Calculated properties

MgPtAu (Cm, #8) / DFT (r2SCAN) / C46 3.6 GPa
La2PdPtZn4 (Amm2) / DFT (r2SCAN) / C44 6.4 GPa / C55 26.2 GPa / C66 51.7 GPa
Ti5ZnSb2 (I4/mcm, #140) / DFT (r2SCAN) / C11 248 GPa / C12 92.9 GPa / C13 62.6 GPa / C33 212 GPa / C44 57.4 GPa / C66 85.9 GPa
ScMg3Ni4 (P4/mmm, #123) / DFT (r2SCAN) / C11 132 GPa / C12 92.0 GPa / C13 73.5 GPa / C33 137 GPa / C44 61.6 GPa / C66 78.8 GPa
TiNiPdSn (F-43m) / DFT (r2SCAN) / C11 166 GPa / C12 166 GPa / C44 64.8 GPa
La(SeO3)F (P21/c, #14) / DFT (r2SCAN) / C44 18.2 GPa / C55 20.9 GPa / C66 23.7 GPa / C15 -3.2 GPa / C25 -11.0 GPa / C35 -18.4 GPa
Pt5AgP (P4/mmm, #123) / DFT (r2SCAN) / C11 283 GPa / C12 225 GPa / C13 170 GPa / C33 301 GPa / C44 48.3 GPa / C66 119 GPa
GdAu3Al7 (R-3c) / DFT (r2SCAN) / C11 185 GPa / C12 74.9 GPa / C13 62.9 GPa / C33 246 GPa / C44 83.2 GPa / C14 -2.2 GPa
Y6SbAs2Se3 (C2/m, #12) / r2SCAN+rVV10 / C11 177 GPa / C12 27.0 GPa / C13 30.2 GPa / C22 145 GPa / C23 69.9 GPa / C33 138 GPa
Hf2AgGa3 (Cm, #8) / DFT (r2SCAN) / C46 -1.6 GPa
Cr2Te4O11 (P21/c, #14) / r2SCAN+U / C44 52.2 GPa / C55 32.0 GPa / C66 29.2 GPa / C15 4.6 GPa / C25 -6.5 GPa / C35 -17.4 GPa
TiNb2Ir (Ama2, #40) / DFT (r2SCAN) / C11 406 GPa / C12 132 GPa / C13 131 GPa / C22 330 GPa / C23 186 GPa / C33 330 GPa